Zr3Ni4As4 (Pm)
functional: DFT-PBEsol
unit cell volume (Z = 1): 173.4 Å³
volume per atom: 15.76 Å³

tetragonal PdAl2Se4 (I-42m, tetragonal)
functional: DFT-PBEsol
unit cell volume (Z = 2): 320.2 Å³